Q: What does G0W0 from r²SCAN give for Zn<sub>2</sub>SiO<sub>4</sub> phase II?
A: The N<sub>v</sub>*K* (holes, G_0W_0) is 5.9, the minimum directional hole effective mass (G₀W₀) is 3.73 m_e, the maximum directional hole effective mass (G₀W₀) is 7.85 m_e, the assured N<sub>v</sub>*K* for holes from single-shot GW is 5.9 and the assured hole DOS mass m<sub>dh</sub> from single-shot GW is 12.90 m_e.